triclinic copper silver zinc bromide (CuAgZnBr₄) in P1 was studied in r²SCAN, where its lattice parameter a equals 5.548 Å, its unit-cell parameter b equals 5.697 Å, its c lattice constant equals 6.201 Å, its density equals 4.713 g/cm3 and its average nearest-neighbor distance equals 2.472 Å.
famatinite-type In₀.₇₅Ga₀.₂₅As ([001] axis strained uniaxially by +1.5%) was studied in r²SCAN, where its lattice parameter a equals 5.970 Å, its c lattice constant equals 12.16 Å, its density equals 5.471 g/cm3, its average nearest-neighbor distance equals 2.540 Å, its shortest Ga–neighbor distance in the first coordination shell equals 2.477 Å and its longest Ga bond length in the first coordination shell equals 2.477 Å.
tetragonal Fe-Pd-Cu compound FePd₂Cu in I4/mmm (moments aligned in the same direction) was studied in GGA-PBEsol, where its lattice parameter a equals 3.875 Å, its c lattice constant equals 7.013 Å, its density equals 10.48 g/cm3 and its average nearest-neighbor distance equals 2.613 Å.
Within r²SCAN, orthorhombic titanium vanadium boride (TiVB₂) in Pmc2₁ (under 5 GPa pressure) is found to have a lattice parameter a of 2.975 Å, a unit-cell parameter b of 4.424 Å, a c lattice constant of 5.838 Å, a density of 5.206 g/cm3, an average nearest-neighbor distance of 2.021 Å and a shortest B–neighbor distance in the first coordination shell of 1.777 Å.